cubic intermetallic Ta3Mo in #225 by G0W0@r2SCAN => lifetime of electrons at 2 eV by G0W0 9.5 fs, inelastic mean free path of electrons at 2 eV by G0W0 5.5 nm, inelastic mean free path of electrons at 5 eV by G0W0 0.8 nm, lifetime of holes at 2 eV by G0W0 3.4 fs, inelastic mean free path of holes at 2 eV by G0W0 1.1 nm
Na4CdTl3 in P-4m2 by G0W0@r2SCAN => lifetime of electrons at 2 eV by G0W0 8.0 fs, inelastic mean free path of electrons at 2 eV by G0W0 6.0 nm, inelastic mean free path of electrons at 5 eV by G0W0 1.6 nm, lifetime of holes at 2 eV by G0W0 3.8 fs, inelastic mean free path of holes at 2 eV by G0W0 1.9 nm